Calculated properties

Task: estimate the r2SCAN+rVV10 with HSE06 band edges result for a substitutional arsenic impurity at the sulfur site in CsCuS4 (cesium copper sulfide) in P212121, orthorhombic (4a (0.15, 0.36, 0.85)).
Answer: photoluminescence linewidth at 300 K for recombination of a valence-band hole with the defect in charge state -1 0.29 eV

Task: estimate the r2SCAN with HSE06 band edges result for a vacant fluorine site in NaY(PO4)F in C2/m, monoclinic (remark: further charges may be stable).
Answer: photoluminescence linewidth at 300 K for recombination of a valence-band hole with the defect in charge state 0 0.76 eV

Q: What does r2SCAN with HSE06 band edges give for a vacant oxygen site in BaSr2MgSi2O8 in P-3m1, trigonal (Wyck. 6i, x/a = 0.18, y/b = 0.82, z/c = 0.68) (remark: further charges may be stable)?
A: The PL FWHM (300 K, electron capture, initial charge +1) is 0.79 eV.

Q: What does r2SCAN with HSE06 band edges give for a substitutional calcium impurity at the terbium site in TbPO4 in I41/amd, tetragonal (remark: further charges may be stable)?
A: The PL FWHM (300 K, electron capture, initial charge 0) is 0.78 eV.

Q: What does HSE06 hybrid DFT give for a molybdenum interstitial in ZnTe (zinc telluride)?
A: The photoluminescence linewidth at 300 K for recombination of a valence-band hole with the defect in charge state 0 is 0.26 eV.

Q: What does r2SCAN with HSE06 band edges give for a substitutional fluorine impurity at the oxygen site in Lu2WO6 (lutetium tungsten oxide) in P2/c, monoclinic (Wyckoff position 4g (0.01, 0.14, 0.89)) (remark: further charges may be stable)?
A: The photoluminescence linewidth at 300 K for recombination of a valence-band hole with the defect in charge state 0 is 0.64 eV.

Q: What does r2SCAN with HSE06 band edges give for tungsten on the nitrogen site in Sr3WN4 (strontium tungsten nitride) in Pmn21, orthorhombic (4b site (0.2, 0.69, 0.55)) (remark: further charges may be stable)?
A: The PL FWHM (300 K, electron capture, initial charge +2) is 0.49 eV.

Task: estimate the r2SCAN+rVV10 with HSE06 band edges result for a substitutional phosphorus impurity at the silicon site in SiSeS in Cmmm, orthorhombic.
Answer: photoluminescence linewidth at 300 K for recombination of a valence-band hole with the defect in charge state 0 0.53 eV